compound & symmetry & method & result \\
\hline
Pd$_{9}$MgZn$_{2}$ & P$\bar{3}$m1, No. 164 & hybrid DFT (HSE06) & unit cell volume 178.5 Å³; number of atoms in the cell 12 \\
Na$_{2}$HCl & R$\bar{3}$m, No. 166 & PBEsol+D3(BJ) & cell volume (hexagonal axes, Z = 3) 207.4 Å³ \\
Rh$_{3}$Zn$_{2}$Sb & P$\bar{3}$m1, No. 164 & BEEF-vdW & volume of the unit cell 91.00 Å³; number of formula units Z 1 \\
Ta2TiAl9 & Fmmm & MACE-MPA-0 (machine-learned potential) & cell volume (Z = 4) 737.3 Å³ \\
C12H18Cd2Cl4N6S2 & P-1 & PET-OMat-S+D3(BJ) (machine-learned potential) & unit cell volume (44 atoms) 533.3 Å³; volume per atom 12.12 Å³ \\
B2 ZrRu & Pm$\bar{3}$m, No. 221 & MACE-MPA-0 (a learned potential that was trained on PBE), at its own relaxed structure and not DFT's & unit cell volume (2 atoms) 35.20 Å³ \\
K2NiF4-type distrontium ruthenate & - & r2SCAN0 & volume of the unit cell 189.1 Å³; number of formula units Z 2 \\
CsMnI3 & P63/mmc & r2SCAN+rVV10 & cell volume V (Z = 2) 391.0 Å³ \\
KCaNb$_{2}$O$_{6}$ & Cmmm, No. 65 & SevenNet-0 (machine-learned potential) & unit cell volume (20 atoms) 263.1 Å³ \\
BaMg$_{3}$O$_{4}$ & Cmmm, No. 65 & hybrid DFT (HSE06) & conventional cell volume (16 atoms) 196.6 Å³ \\
La$_{2}$CoP$_{2}$Se & P$\bar{6}$m2, No. 187 & MACE-MPA-0 (machine-learned potential) & conventional cell volume (Z = 1) 189.7 Å³ \\
fluorite-type purple plague & - & PET-OMAD-S (machine-learned potential) & unit cell volume (Z = 4) 216.5 Å³; volume per atom 18.04 Å³ \\
α-cristobalite SiO2 & P41212 & DFT-PBEsol & unit cell volume 179.5 Å³; number of formula units Z 4 \\
Y3HgC & Imma & DFT (r2SCAN) & unit cell volume (20 atoms) 465.4 Å³ \\
SrPd$_{2}$In & R$\bar{3}$m, No. 166 & DFT (r2SCAN) & volume of the unit cell (hexagonal axes, Z = 3) 287.0 Å³ \\
BaSnTi2O6 & Amm2 & SevenNet-l3i5+D3(BJ) (machine-learned potential) & unit-cell volume (Z = 2) 259.3 Å³ \\
CaPtGa & Pnma, No. 62 & DFT (r2SCAN) & unit cell volume (12 atoms) 237.4 Å³ \\
BaCd$_{3}$O$_{4}$ & Cmmm, No. 65 & DFT-PBEsol & unit cell volume 236.4 Å³; number of formula units Z 2 \\
rubidium ferrite (RbFeO$_{2}$) & Pna2$_{1}$, No. 33 & r2SCAN+U & conventional cell volume (16 atoms) 275.7 Å³ \\
Sr$_{3}$Sc$_{2}$Ge$_{3}$O$_{12}$ & Ia$\bar{3}$d, No. 230 & DFT (r2SCAN) & unit cell volume (160 atoms) 2102 Å³ \\
RhClBr2 & C2/m & rVV10 & cell volume (16 atoms) 405.4 Å³; volume per atom 25.34 Å³ \\
WSCl4 & P-1 & PET-OMat-S+D3(BJ) (machine-learned potential) & cell volume V 304.7 Å³; number of atoms in the cell 12 \\
Ba$_{2}$MgCuZn$_{2}$ & Ibam, No. 72 & DFT (r2SCAN) & volume of the unit cell (24 atoms) 691.4 Å³ \\
AsSeCl & P2$_{1}$/m, No. 11 & HSE06+D3(BJ) & unit-cell volume 141.4 Å³; number of formula units Z 2 \\
Sn$_{2}$Co & I4/mcm, No. 140 & PET-OMat-S (machine-learned potential) & volume of the conventional unit cell 223.1 Å³; number of formula units Z 4; volume per atom 18.59 Å³ \\
Ta$_{2}$VN$_{3}$ & P$\bar{6}$2m, No. 189 & DFT-PBEsol & cell volume (Z = 1) 63.98 Å³; volume per atom 10.66 Å³ \\
Li$_{2}$ThP$_{2}$ & P$\bar{3}$m1, No. 164 & r2SCAN+rVV10 & cell volume (Z = 1) 103.0 Å³ \\
CsAc(CO$_{3}$)$_{2}$ & C2/c, No. 15 & DFT (r2SCAN) & unit-cell volume (40 atoms) 669.2 Å³; volume per atom 16.73 Å³ \\
HgTl5Te2 & I4/mcm & DFT (r2SCAN) & cell volume (Z = 4) 1046 Å³; volume per atom 32.68 Å³ \\
ScGe$_{2}$SbSe$_{5}$ & P3m1, No. 156 & rev-vdW-DF2 & volume of the conventional unit cell (9 atoms) 217.1 Å³ \\
BAlAs$_{2}$ & P$\bar{4}$m2, No. 115 & DFT-PBEsol & conventional cell volume (4 atoms) 72.16 Å³ \\
InGa$_{3}$Sb$_{4}$ & Pmm2, No. 25 & DFT-PBEsol & cell volume V 240.1 Å³; number of formula units Z 1; volume per atom 30.01 Å³ \\